DFT results

Formula & Space group & Functional & Refractive index at long wavelengths & Electronic permittivity & Refractive index at 589 nm & Birefringence at long wavelengths & Birefringence at 589 nm & Onset of direct absorption at 1 per μm [eV] \\
\hline
vanadium mononitride & I4$_{1}$md & r2SCAN shifted to the HSE06 gap & 5.44 & 29.6 & 3.97 & 0.744 & 1.166 & 0.61 \\